DFT results

compound, symmetry, system, method, adsorption energy of S by RPBE [eV]
PbNi2 (11-20), #194, slab: large, RPBE, -1.86